RbLiMoO4 (P63) was studied in hybrid DFT (HSE06), where its electron effective mass equals 4.76 m_e. ZnAlCrS4 (Imma) was studied in DFT (r2SCAN), where its electron effective mass equals 0.78 m_e. C14H24Si2 (C2/m) was studied in rVV10 (remark: doubtful), where its electron effective mass equals 2.58 m_e. C6Cl4S4 (P2_1/c) (under uniaxial strain of +2.4% in the [001] direction, other dimensions fixed) was studied in r2SCAN+D3(BJ), where its electron effective mass equals 1.43 m_e.